Simulation summary

[DFT-HSE06] LuPd4 (space group I4/m): elastic constant C33 = 179.6 GPa, elastic constant C44 = 55.16 GPa, Poisson's ratio (Hill average) = 0.361, longitudinal speed of sound in a polycrystal = 4.047 km/s, transverse speed of sound in a polycrystal = 1.886 km/s, elastic Debye temperature = 247.8 K